DFT results

r²SCAN and r²SCAN+rVV10 predicts that InSbSe [Pm] has a n for E ∥ (θ = 82° from z, φ = 0° from x) of 2.598, a n for E ∥ (θ = 8° from z, φ = 180° from x) of 2.762 and a n (E ∥ b) of 3.002.
HSE06 predicts that ordered Sn₀.₂₅Si₀.₇₅(010) [Imm2] (6.6 Å thick hydrogen-passivated film) has a film thickness t between the outermost non-hydrogen atom centers of 4.211 Å and a d_min (non-H atoms only) of 2.342 Å.
r²SCAN with HSE06 band edges predicts that Dy on Rb's site in RbDyO2 [R-3m] (in the growth that favours it most) (remark: further charges may be stable) has a formation energy with the Fermi level at midgap of 0.87 eV.
r²SCAN+rVV10 gives Ca₂Zr₂BiSb [P4mm] a nearest-neighbour Zr–Sb distance of 3.06 Å, a nearest-neighbour Zr–Bi distance of 3.13 Å, a nearest-neighbour Ca–Bi distance of 3.19 Å and a nearest-neighbour Ca–Sb distance of 3.19 Å.
r2SCAN predicts that Mg₃Mn₄ScTi₄O₁₆ [P2/m] has a maximum local moment m_max of 3.96 μB, a magnetization of 0.00 T and a magnetic energy difference ΔE = E_other − E_FM (lowest-energy other order) of -16.4 meV per magnetic atom.
r2SCAN gives Ti₃Zn₅ [I4/mmm] a bare Drude plasma energy of 3.44 eV, a minimum unscreened plasma energy over polarizations of 2.52 eV, a lowest bulk plasmon energy of 14.71 eV, a solar absorptance α_s (opaque) of 45 %, a fraction of daylight transmitted by a 10-nm-thick film of 24 % and a bandwidth of hyperbolic dispersion of 0.00 eV.
r2SCAN predicts that RbK₂Gd(PO₄)₂ [P3̄m1] has a nearest-neighbour P–O distance of 1.50 Å, a nearest-neighbour Gd–O distance of 2.28 Å, a nearest-neighbour K–O distance of 2.57 Å and a nearest-neighbour Rb–O distance of 3.14 Å.
r²SCAN+U gives Ti₅B₁₂O₂₆ [C2] a theoretical energy band gap of 1.23 eV.
r2SCAN predicts that SrMnN₂ [P2₁/c] has a Mn 3d electron count per atom (filled states) of 5.2, a band center ε_3d − E_VBM of occupied Mn states of -3.72 eV, a N 2p electron count per atom (filled states) of 4.3 and a band center ε_2p − E_VBM of occupied N states of -4.06 eV.
r2SCAN gives cubic spinel CdIn₂O₄ a ΔE_hull of 0.0 meV per atom, a cohesive energy (E_coh) of 4.16 eV per atom and a crystallographic density D_x of 6.93 g/cm^3. Experimentally, CdIn2O4 (Fd-3m) has a density of 6.92 g/cm³ (spinel, powder).
rev-vdW-DF2 gives Ag₂ZnSiTe₄ [I4̄2m] a frequency of the highest optical mode at Γ in the computed cell of 324.4 cm⁻¹.
r²SCAN+rVV10 gives SrPbBr4 [C2/m] a b-axis electron effective mass of 0.30 mₑ, an electron effective mass m_e* at 16° from a of 0.95 mₑ and an electron effective mass at 16° from the normal to the ab plane of 3.6 mₑ.
Meep, on r²SCAN with the gap of HSE06 predicts that NaSrHfSbO6 [F-43m] has a wire-grid polarizer extinction ratio at 193 nm of 1.9 dB and a 193 nm transmittance as a wire-grid polarizer of 85 %.
r2SCAN predicts that Ir-193 Mossbauer data on CoRh₆Ir₅ [Immm] has an average isomer shift relative to Ir metal of 0.55 mm/s.
r²SCAN+rVV10 gives K₂HfBr₆ [P2₁/c] a mean K Bader volume of 21.9 Å³, a mean Hf Bader volume of 12.4 Å³ and a mean Br Bader volume of 38.6 Å³.
LDA predicts that ordered PtNbMo₀.₅W₀.₅S₆ [C2] has a theoretical energy band gap of 0.00 eV.
MACE-MPA-0 (machine-learned potential) gives CdSr2O3 [C2/c] a formation energy of -2.29 eV per atom.
r2SCAN gives PtBi on 6H-SiC(000-1) a specific interfacial energy of 0.78 J/m2.
AM05+U gives NiZrF₆ [Fm3̄m] (under biaxial strain of -0.75% in the (001) plane) a magnetization M of 0.25 μB per atom.
AM05 predicts that YbPt [Pm3̄m] (under biaxial strain of +2.4% in the (111) plane) (remark: doubtful: the average over energy may be far from the value at the Fermi level itself, and can even change the other way) has a density of states within about 0.2 eV of the Fermi energy of 10.10 states/eV per atom.
r²SCAN+rVV10 predicts that C₂₆H₃₄Cl₂N₆O₄ [P1̄] has a formation energy of -0.27 eV per atom.
optPBE-vdW predicts that CmPd₂ [Fd3̄m] (remark: not the ground state) has a magnetization M of 2.34 μB per atom.
r²SCAN+rVV10 predicts that Fd-3m YNi2(111) on P312 SrGeTeO6(0001) has a shortest nearest-neighbor distance across the interface of 1.96 Å and an interface dipole (ID) of 2.97 eV.
r2SCAN gives BiBS₃O₁₂ [C2/c] a b-axis hole effective mass of 19 mₑ, a m_h* (⊥ ab plane) of 30 mₑ and a m_h* (∥ a) of 44 mₑ.